Hf2 Ti1 in Pnma by DFT-r2SCAN → Hf 5d partial density of states at the Fermi level per eV per Hf atom 0.74, Ti 3d partial density of states at the Fermi level per eV per Ti atom 0.76
Al1 Ba2 Pd1 in R3m by r2SCAN+rVV10 → Ba 5d partial density of states at the Fermi level per eV per Ba atom 0.74, Pd 4d partial density of states at the Fermi level per eV per Pd atom 0.17, Al 3p partial density of states at the Fermi level per eV per Al atom 0.81
Cr1 Pd2 Pt8 in C2/m by DFT-r2SCAN → Cr 3d partial density of states at the Fermi level per eV per Cr atom 1.23, Pd 4d partial density of states at the Fermi level per eV per Pd atom 1.18, Pt 5d partial density of states at the Fermi level per eV per Pt atom 1.27
Ba2Mo2N5 in C2/m by DFT-r2SCAN → Ba 5d partial density of states at the Fermi level per eV per Ba atom 0.019, Mo 4d partial density of states at the Fermi level per eV per Mo atom 0.36, N 2p partial density of states at the Fermi level per eV per N atom 0.045
N2 Zr5 in C2/c by DFT-r2SCAN → Zr 4d partial density of states at the Fermi level per eV per Zr atom 0.69, N 2p partial density of states at the Fermi level per eV per N atom 0.082
Ag1 In4 Pd3 Sr2 in P-4m2 by DFT-r2SCAN → Sr 4d partial density of states at the Fermi level per eV per Sr atom 0.49, Pd 4d partial density of states at the Fermi level per eV per Pd atom 0.21, Ag 4d partial density of states at the Fermi level per eV per Ag atom 0.059, In 5s partial density of states at the Fermi level per eV per In atom 0.077, In 5p partial density of states at the Fermi level per eV per In atom 0.63
Ca3 Cu3 Rh1 in C2/m by DFT-r2SCAN → Ca 3d partial density of states at the Fermi level per eV per Ca atom 0.28, Rh 4d partial density of states at the Fermi level per eV per Rh atom 0.46, Cu 3d partial density of states at the Fermi level per eV per Cu atom 0.073
As3 Ca1 Rh4 Sr2 in P-4m2 by DFT-r2SCAN → Sr 4d partial density of states at the Fermi level per eV per Sr atom 0.26, Ca 3d partial density of states at the Fermi level per eV per Ca atom 0.13, Rh 4d partial density of states at the Fermi level per eV per Rh atom 0.46, As 4s partial density of states at the Fermi level per eV per As atom 0.023, As 4p partial density of states at the Fermi level per eV per As atom 0.36
Ga2 P1 V8 in C2/m by DFT-r2SCAN → V 3d partial density of states at the Fermi level per eV per V atom 0.90, Ga 4s partial density of states at the Fermi level per eV per Ga atom 0.022, Ga 4p partial density of states at the Fermi level per eV per Ga atom 0.11, P 3p partial density of states at the Fermi level per eV per P atom 0.051
Ir6 Mo1 Ti1 in P4/mmm by DFT-r2SCAN → Ti 3d partial density of states at the Fermi level per eV per Ti atom 0.20, Mo 4d partial density of states at the Fermi level per eV per Mo atom 0.27, Ir 5d partial density of states at the Fermi level per eV per Ir atom 0.31
LaNi4Sn in Cmmm by DFT-r2SCAN → La 5d partial density of states at the Fermi level per eV per La atom 0.63, La 4f partial density of states at the Fermi level per eV per La atom 0.064, Ni 3d partial density of states at the Fermi level per eV per Ni atom 0.77, Sn 5s partial density of states at the Fermi level per eV per Sn atom 0.098, Sn 5p partial density of states at the Fermi level per eV per Sn atom 0.46
Al3 Sc1 Th2 in P63/mmc by DFT-r2SCAN → Th 6d partial density of states at the Fermi level per eV per Th atom 0.53, Th 5f partial density of states at the Fermi level per eV per Th atom 0.19, Sc 3d partial density of states at the Fermi level per eV per Sc atom 0.53, Al 3p partial density of states at the Fermi level per eV per Al atom 0.13